DFT results

Formula	Functional	Valence band offset of LiCl with respect to CuBS2 [eV]	Conduction band offset of LiCl with respect to CuBS2 [eV]
cubic lithium chloride (100)/chalcopyrite CuBS2(101) interface	r2SCAN+rVV10 with HSE06 band edges	-3.71	1.45